Calculated properties

We ran DFT (r2SCAN) on hexagonal Nb<sub>2</sub>PtC (niobium platinum carbide) (space group P6<sub>3</sub>/mmc) and found that its unit cell volume (8 atoms) is 114.6 Å³. We ran DFT (r2SCAN) on trigonal Mn<sub>2</sub>Be<sub>6</sub>SnAs<sub>6</sub> (manganese beryllium tin arsenide) (space group P-31m) and found that its unit-cell volume is 248.1 Å³, its number of formula units Z is 1 and its volume per atom is 16.54 Å³.